DFT results

| crystal | space group | theory | result |
|---|---|---|---|
| triclinic Na<sub>5</sub>Co<sub>2</sub>F<sub>12</sub> | P-1, No. 2 | r2SCAN+U | cell volume 235.6 Å³; number of atoms in the cell 19 |
| orthorhombic HfTiSi<sub>2</sub> | Pmn2<sub>1</sub>, No. 31 | PET-OMat-S (machine-learned potential) | cell volume 128.5 Å³; number of formula units Z 2 |
| B2 RhIn | - | SCAN | cell volume 32.71 Å³; number of atoms in the cell 2 |
| hexagonal Pr<sub>7</sub>Ni<sub>29</sub>Ru<sub>6</sub> | P-6, No. 174 | DFT (r2SCAN) | cell volume (42 atoms) 610.3 Å³ |